{"compound": "Pm-3m LaSn3(110) on Pbcn AlTaO4(010)", "method": "r2SCAN+rVV10 with HSE06 band edges", "remark": "this method failed a lab check: a barrier's change between two metals on one substrate", "n-type barrier height [eV]": 0.67, "p-type barrier height [eV]": 4.31}
{"compound": "tetragonal Ta2Si (112) on top of rhombohedral Ga2O3 (0001)", "method": "r2SCAN+rVV10 with HSE06 band edges", "remark": "this method failed a lab check: a barrier's change between two metals on one substrate", "n-type barrier height [eV]": 0.40, "p-type barrier height [eV]": 4.23}